Simulation summary

| Crystal | Space group | Method | Result |
|---|---|---|---|
| TmLuCu2O2Se2 | P4mm, no. 99 | r²SCAN shifted to the HSE06 gap | long-wavelength limit of the optical refractive index n∞ 2.61; high-frequency dielectric constant 6.81; 589 nm refractive index 2.80; static electronic birefringence 0.077; 589 nm birefringence 0.151; direct-transition absorption onset at α = 1 × 10⁴ cm⁻¹ 2.32 eV |
| Tl2MnSiS4 | C2/c, no. 15 | r²SCAN+rVV10 shifted to the HSE06 gap | long-wavelength limit of the optical refractive index n∞ 2.44; high-frequency dielectric constant 5.97; 589 nm refractive index 2.61; static electronic birefringence 0.066; 589 nm birefringence 0.079; Abbe number 11 |
| ZnIBr2 | P1, no. 1 | r²SCAN+rVV10 shifted to the HSE06 gap | long-wavelength limit of the optical refractive index n∞ 2.09; high-frequency dielectric constant 4.39; 589 nm refractive index 2.22; static electronic birefringence 0.644; 589 nm birefringence 0.850; direct-transition absorption onset at α = 1 × 10⁴ cm⁻¹ 3.22 eV |
| CsCoRhS3 | P2_1/m, no. 11 | r²SCAN shifted to the HSE06 gap | long-wavelength limit of the optical refractive index n∞ 2.74; high-frequency dielectric constant 7.51; 589 nm refractive index 3.72; static electronic birefringence 0.660; 589 nm birefringence 2.303; direct-transition absorption onset at α = 1 × 10⁴ cm⁻¹ 2.13 eV |
| Rb3PaV2Te6 | C2/m | r²SCAN+rVV10 shifted to the HSE06 gap | long-wavelength limit of the optical refractive index n∞ 2.56; high-frequency dielectric constant 6.57; 589 nm refractive index 3.02; static electronic birefringence 0.290; 589 nm birefringence 0.669; direct-transition absorption onset at α = 1 × 10⁴ cm⁻¹ 2.05 eV |
| KLiSn2Cl6 | P1 | r²SCAN+rVV10 shifted to the HSE06 gap | long-wavelength limit of the optical refractive index n∞ 1.85; high-frequency dielectric constant 3.44; 589 nm refractive index 1.91; static electronic birefringence 0.029; 589 nm birefringence 0.036; Abbe number 21 |
| YAsO3 | P2_1/m, no. 11 | r²SCAN shifted to the HSE06 gap | long-wavelength limit of the optical refractive index n∞ 2.12; high-frequency dielectric constant 4.48; 589 nm refractive index 2.17; static electronic birefringence 0.064; 589 nm birefringence 0.073; Abbe number 27 |
| Ba4BiInO8 | Cmmm, no. 65 | r²SCAN shifted to the HSE06 gap | long-wavelength limit of the optical refractive index n∞ 2.05; high-frequency dielectric constant 4.18; 589 nm refractive index 2.13; static electronic birefringence 0.038; 589 nm birefringence 0.039; Abbe number 15 |